Computed values

compound; space group; theory; result
Ba2N2F; C2/c; PBEsol; "unit cell volume 382.6 Å³; number of atoms in the cell 20; volume per atom 19.13 Å³"
AlCu; R-3m; PBE; unit cell volume (hexagonal axes, Z = 3) 82.32 Å³
Ag2InTe3; Imm2; r2SCAN; unit cell volume (Z = 2) 395.3 Å³
La3Ru2Pb3; C2/m; PET-OMat-S (machine-learned potential); "unit cell volume 437.9 Å³; number of formula units Z 2"
Ge2ZrO6; Immm; r2SCAN; unit cell volume (Z = 2) 180.1 Å³
PbSnSe2; Pmn2_1; r²SCAN+rVV10; "unit cell volume 223.9 Å³; number of atoms in the cell 8; volume per atom 27.99 Å³"
Ga31SbO48; P1; r²SCANh; unit cell volume (Z = 1) 755.2 Å³
beta-BeO; -; BEEF-vdW; "unit cell volume 58.88 Å³; number of formula units Z 4; volume per atom 7.361 Å³"
Ca2N2S; C2/c; PET-MAD-S 1.6 (machine-learned potential); "unit cell volume (20 atoms) 352.3 Å³; volume per atom 17.61 Å³"
Mn7Ga2O6; C2/m; PBEsol; "unit cell volume 326.2 Å³; number of atoms in the cell 30"
Y3Ga7Al2; Cmmm; r2SCAN; unit cell volume (Z = 2) 470.9 Å³
hexagonal GaP; -; PBE+D3; "unit cell volume (Z = 2) 83.72 Å³; volume per atom 20.93 Å³"